When AgO8ScW2 (C2/c) (evaluated at temperature T = 600 K) is calculated with DFT (r2SCAN), the median group velocity of heat-carrying phonons along the direction of highest thermal conductivity is 1.9 km s⁻¹ and the median lifetime of heat-carrying phonons along the direction of highest thermal conductivity is 3.3 ps. When PtS4Sn (P2/m) (evaluated at temperature T = 300 K) is calculated with r2SCAN+rVV10, the v_median of heat carriers along the axis of smallest κ is 1.2 km s⁻¹ and the τ_median of heat carriers along the axis of smallest κ is 82 ps. When B5BaF3O7 (Cmc21) (evaluated at temperature T = 300 K) is calculated with DFT (r2SCAN), the median group velocity of heat-carrying phonons along the direction of highest thermal conductivity is 1.9 km s⁻¹ and the median lifetime of heat-carrying phonons along the direction of highest thermal conductivity is 1.0 ps. When FO3V2 (Amm2) (evaluated at temperature T = 300 K) is calculated with r2SCAN+U, the median group velocity of heat-carrying phonons along the direction of highest thermal conductivity is 3.5 km s⁻¹ and the median lifetime of heat-carrying phonons along the direction of highest thermal conductivity is 4.7 ps.